Q: What does r²SCAN give for substitutional Sb on the P site at the Au(001)/InP(001) interface (incorporated dose: 1.43x10^14 at/cm2) (remark: an idealized interface; this method failed its lab check on Si and Ge)?
A: The segregation energy (from the interior of InP) is -0.18 eV and the shift of the electron barrier (doped less clean) is -0.02 eV.